At the r2SCAN level, AuCuHf in I4mm shows a PDOS(EF) of hafnium 5d orbitals per eV per atom of Hf of 0.66, a PDOS(EF) of copper 3d orbitals per eV per atom of Cu of 0.066 and a PDOS(EF) of gold 5d orbitals per eV per atom of Au of 0.057.

According to r²SCAN+U, Ag6CoF12 in P-1 has a PDOS(EF) of silver 4d orbitals per eV per atom of Ag of 0.77, a PDOS(EF) of cobalt 3d orbitals per eV per atom of Co of 0.027 and a PDOS(EF) of fluorine 2p orbitals per eV per atom of F of 0.17.